When Fr2LiGa3F12 in R-3m is calculated with r²SCAN, the hole mass (in the ab plane) is 13 m_e and the hole mass (along c) is 8.7 m_e.

We ran r2SCAN+rVV10 on the R-3m NaHF2(01-12)/P21/c SrBiO3(010) interface and found that its work of separation is 0.62 J/m², its shortest distance across is 2.31 Å and its interface dipole is -0.05 eV.

We ran HSE on nitrogen at the oxygen position (N_O) in xenotime-type HoAsO4 (remark: 4f levels left out) and found that its transition level above valence band (0/-1) is 2.93 eV and its transition level below conduction band (0/-1) is 3.14 eV.

We ran r²SCAN on YN in P63/mmc, #194 (at a temperature of 300 K) and found that its median speed (heat carriers along the best direction) is 3.4 km/s and its median lifetime (heat carriers along the best direction) is 29 ps.

When YZrSb in P4/nmm, #129 is calculated with r2SCAN+rVV10, the resistivity times mean free path along worst axis is 42.9 ×10⁻¹⁶ Ω m² and the spin polarisation of current is 22 %.

When UNi2P2 in P4/nmm, #129 is calculated with GGA-PBEsol, the energy of formation is -0.8 eV/atom.

We ran r2SCANh on BiTa3O9 in P21/m, #11 and found that its net moment is 0.0 μB/atom.

When PbHgSSe in P3m1 is calculated with r²SCAN, the hole mass (harmonic mean over directions) is 0.624 m_e.

When GdRe4Si2 in Pnnm is calculated with r²SCAN, the mean phonon frequency (Gd) is 118 cm-1, the mean phonon frequency (Re) is 155 cm-1 and the mean phonon frequency (Si) is 366 cm-1.

We ran r²SCAN on Y2RhIr3Si4 in P-4m2, #115 and found that its states at Fermi level with spin-orbit coupling is 0.37 per eV per atom and its cohesive energy with spin-orbit coupling is 6.29 eV/atom.

When PrCu2Si2 in I4/mmm is calculated with r²SCAN, the mean Bader charge (Pr) is 1.53 e, the mean Bader charge (Cu) is -0.29 e and the mean Bader charge (Si) is -0.47 e.

When Ni3AgSi6 in R-3m, #166 is calculated with r²SCAN, the bulk modulus is 147 GPa.

We ran HSE on Fe2(C2O4)(HPO4)2·4H2O in P21/c, #14 and found that its theoretical band gap is 4.0 eV.

When Tl4Nb2O7 in P-3m1, #164 is calculated with r2SCAN+rVV10, the mean electron mass is 0.46 m_e.

When Ti5MoCo4 in P4/mmm, #123 is calculated with EAM (force field), the lowest optical phonon at the zone centre (negative if imaginary) is 75.64 cm⁻¹.

We ran r²SCAN on KYP2S6 in P-1, #2 and found that its electron mass (at 6° from [01−1]) is 0.85 m_e, its electron mass (at 8° from [011]) is 1.6 m_e and its electron mass (at 3° from the normal to the bc plane) is 3.1 m_e.